Simulation summary

compound & space group & system & functional & remark & result \\
\hline
orthorhombic CuTe(001) on HfO2(001) (Pbca) & - & - & r²SCAN+rVV10 & this method failed a lab check: work of separation & work of separation W_sep 0.32 J/m² \\
LiCu3TiSe4 & P-43m & - & r²SCAN & - & K/G 2.21; speed of sound (longitudinal) 3.96 km s⁻¹; shear wave velocity 2.10 km s⁻¹; Debye velocity 2.35 km s⁻¹; TD 255 K; minimum lattice thermal conductivity 0.60 W/(m K) \\
MnFe4B2P & I4/mcm & (110) facet, terminated by half a plane of Fe, with Mn2P2 beneath and, on the other side, terminated by half a plane of Fe, with B beneath & r²SCAN & - & mean surface energy γ 2.28 J/m²; mean direction-averaged surface stress (tensile positive) 3.3 N/m \\
BaSrNF & R3m & p-type conduction & r²SCAN with spin–orbit coupling & The holes are so heavy that they may hop rather than move in bands, which the calculation assumes & maximum S²σ/τ at 300 K 17 ×10¹⁰ W/(m K² s); maximum S²σ/τ at 600 K 17 ×10¹⁰ W/(m K² s); maximum S²σ/τ at 900 K 16 ×10¹⁰ W/(m K² s) \\
SrZnSi2 & Cmcm & - & r²SCAN & - & Vzz at the Sr nucleus -1.86 ×10²¹ V/m²; electric field gradient asymmetry η at the strontium nucleus 0.33; magnitude of CQ(Sr) 13.7 MHz; highest nuclear quadrupole resonance frequency of strontium 2.26 MHz; Vzz at the Zn nucleus 2.14 ×10²¹ V/m²; electric field gradient asymmetry η at the zinc nucleus 0.70 \\
zircon (ZrSiO4) & - & N_O & r²SCAN with HSE06 band edges & - & emission FWHM at 300 K for electron capture in charge state 0 0.70 eV \\
monoclinic TaSb2(001) on a 6H SiC(0001)B substrate & - & - & r²SCAN+rVV10 with HSE06 band edges & this method failed a lab check: a barrier's change between two metals on one substrate & electron barrier height 1.28 eV; hole barrier height 1.63 eV \\
Rb2BaCu2H6 & C2/m & - & r²SCAN & - & shortest Cu–H distance 1.59 Å; shortest Ba–H distance 2.65 Å; shortest Rb–H distance 2.91 Å \\
Pd3Pt/a-Al2O3 interface & - & - & r²SCAN with HSE06 band edges & a learned potential made the glass; doubtful & hole barrier height 3.25 eV \\
non-crystalline iron-cobalt-scandium (69 at.% Fe, 16 at.% Co and 15 at.% Sc) & - & - & r²SCAN & a learned potential made the glass; some cells are partly ordered & vibrational specific heat (harmonic, T = 100 K) 0.254 kJ/(kg K); vibrational specific heat (harmonic, T = 150 K) 0.342 kJ/(kg K); vibrational specific heat (harmonic, T = 200 K) 0.385 kJ/(kg K); vibrational specific heat (harmonic, T = 250 K) 0.408 kJ/(kg K); vibrational specific heat (harmonic, T = 300 K) 0.422 kJ/(kg K); vibrational specific heat (harmonic, T = 400 K) 0.437 kJ/(kg K) \\
LiHfAu & P4/nmm & - & r²SCAN & - & ⟨V_Bader⟩(Li) 3.7 Å^3; ⟨V_Bader⟩(Hf) 16.9 Å^3; ⟨V_Bader⟩(Au) 32.0 Å^3 \\
SnGe2N4 & Imma & +1.5% biaxial strain in the (010) plane & r²SCAN & - & a-axis length 6.092 Å; lattice parameter b 6.005 Å; lattice parameter c 8.618 Å; crystal density 6.742 g/cm^3; average nearest-neighbour interatomic distance 1.976 Å; minimum distance from N to its nearest neighbors 1.908 Å \\
half-Heusler GdNiSb & - & at 300 K & r²SCAN & - & median heat-carrier MFP 24 nm; median speed of heat-carrying phonons 2.4 km s⁻¹; τ_median of heat-conducting phonons 10 ps \\
Cu3In2Sn & Amm2 & - & SevenNet-0 (machine-learned potential) & - & lowest zone-center optical phonon frequency (negative if imaginary) -30.16 1/cm \\
corundum-type V2O3 & R-3c & - & PBEsol+DMFT & - & largest screened d-shell local moment in the paramagnetic phase 1.636 μ_B; largest instantaneous d-electron local moment 2.064 μ_B; effective mass enhancement 4.990 \\
SrZrF6 & Cmme & (110) facet, F-terminated, with F and F beneath, from the bulk band edges & r²SCAN & - & VBM depth below vacuum 9.37 eV \\